Simulation summary

HgMg2S3 (Cm) by GAM => volume of the conventional unit cell (12 atoms) 294.2 Å³